Simulation summary

In5Ga3Te2Se6 [Cm], isolated sheet, 1 layer; r²SCAN+D3(BJ); energy of formation -0.54 eV/atom
non-crystalline ZnSnO (atomic ratio Zn:Sn:O = 20:20:60), Ge substituting for Zn, mean over sites; HSE06 (remark: this method failed its lab check; a learned potential made the glass; often metastable); transition level above valence band (+2/0) 2.69 eV; transition level below conduction band (+2/0) -0.18 eV
SrBiO3 [P21/c]; r2SCAN; hole mass (along b) 0.61 m_e; hole mass (along a) 0.82 m_e; hole mass (normal to the ab plane) 8.7 m_e
CaYPt4Zn2 [P-6m2]; PBEsol; phonon-limited resistivity at 300 K 21.5 μΩ cm
La6CrSn2S14 [P1]; r2SCAN; bulk modulus 58 GPa
MgCd4O5 [I-4]; r2SCAN; gap slope with pressure 5.1 meV/GPa; calculated gap slope with log volume -0.56 eV; calculated least direct gap slope with log volume -0.56 eV; hydrostatic bulk modulus 111 GPa
Zr2MoCo [P4/mmm]; r2SCAN; volume 17.6 Å³/atom
CaNi3(P2O7)2 [P21/c]; HSE06; electronic permittivity 2.95; refractive index 1.72; birefringence 0.024; reflectance below the gap 0.070; electronic polarisability 22.7 Å³ per formula unit
amorphous Si60Al34Y6 oxynitride with 33% N; HSE06 (remark: a learned potential made the glass); calculated gap with tail states 4.661 eV
Li6Zr6HCl18 [P1]; r2SCAN; electron mass (at 6° from a) 17 m_e; electron mass (at 19° from c) 21 m_e
AgCuS [Cmcm], Se substituting for S, 1 in 8; r2SCAN; substitution energy 0.27 eV
SbI2Cl [Imm2]; r²SCAN+rVV10; energy of formation -0.57 eV/atom
Si (elemental silicon) [P21/m]; r²SCAN shifted to the HSE06 gap; refractive index at long wavelengths 3.44; electronic permittivity 11.8; refractive index at 589 nm 3.98; birefringence at long wavelengths 0.181; birefringence at 589 nm 0.354; onset of direct absorption at 1 per μm 2.03 eV; vs experiment: Si (cubic, Fd-3m): electronic permittivity = 11.7; Si (diamond, Fd-3m): refractive index = 3.44 (at 2500 nm)
LaInOSe2 [P4/nmm], (100) facet, 8.2 Å film; HSE06; surface energy 0.39 J/m2
HgCd3O4 [Pmn21]; r²SCAN + spin-orbit coupling (remark: The undoped crystal's own electrons and holes change the coefficient by 10 μV/K or more up to 10²⁰ per cm³ at 300 K, up to 10²⁰ at 600 K and up to 10²¹ at 900 K, and the second set's often at heavier doping and lower temperature too. Those values, of which some even have their sign reversed, hang on the gap, and on giving electrons and holes the same relaxation time. r2SCAN usually makes a gap too narrow. HSE06 gives these bands a gap of 0.56 eV); undoped Seebeck coefficient (a, 300 K) -81 μV/K; undoped Seebeck coefficient (a, 600 K) -63 μV/K; undoped Seebeck coefficient (a, 900 K) -60 μV/K; undoped Seebeck coefficient (b, 300 K) -83 μV/K; undoped Seebeck coefficient (b, 600 K) -63 μV/K; undoped Seebeck coefficient (b, 900 K) -59 μV/K
Fm-3m Ag(110) on Ia-3 Lu2O3(110); r²SCAN+rVV10 with HSE06 band edges (remark: this method failed a lab check: a barrier's change between two metals on one substrate); electron barrier 2.53 eV; hole barrier 3.19 eV
Li2PtCl4 [P4/mmm]; r2SCAN; electron mass (in the ab plane) 0.52 m_e; electron mass (along c) 4.8 m_e
RbPtF6 [P-1]; r2SCAN; mean spins with what they induce (Pt) 1 μB
Y2MgRh5B2 [P4/mbm]; r2SCAN; mean interband ε2 from 800 to 2500 nm 27
Sr3CuAu [C2/m]; r2SCAN; unscreened plasma energy of free electrons 2.56 eV; least unscreened plasma energy over polarisations 2.24 eV; lowest plasmon 8.04 eV; plasmonic quality −ε1/ε2 at 633 nm 1.0; sunlight absorbed by an opaque piece 35 %; daylight through a 10 nm film 52 %
TaZnAg [P4/nmm], on the lattice of TaAuAg; PBEsol; density of states within about 0.2 eV of the Fermi level 0.613 states/eV per atom; Drude plasma energy (mean over directions) 5.032 eV; Drude plasma energy (in the basal plane) 5.670 eV; Drude plasma energy (along c) 3.412 eV; resistivity times mean free path, ρλ (mean over directions) 11.34 10⁻¹⁶ Ω m²; resistivity times mean free path, ρλ (in the basal plane) 9.138 10⁻¹⁶ Ω m²
MgNaAgSnS4 [I-4], +2.4% uniaxial strain along [001], other dimensions held; r2SCAN; static permittivity 7.4
TmOI (001) (P4/nmm) covered by YSi2 (001) (I41/amd); r²SCAN+rVV10; shortest distance across 3.91 Å; interface dipole 0.464 eV
CaScRh [P4/nmm]; r2SCAN; calculated band gap 0.00 eV